First-principles data

formula; space group; case; method; result
Mg6RhAu5; #65; -; r²SCAN; electric field gradient (EFG) V_zz at rhodium nuclei 0.74 ×10²¹ V/m²
La3RuZn; #2; -; r²SCAN; "C45 -0.2 GPa; C46 0.9 GPa; C56 -0.5 GPa"
C7H2N2S2F3; #2; (010) slab; r²SCAN+rVV10; surface energy σ 0.12 J/m^2
Sc3Ni4Ge4; #71; -; r²SCAN; worst-axis resistivity scaling figure of merit ρ_0 × λ 62.7 ×10⁻¹⁶ Ω m²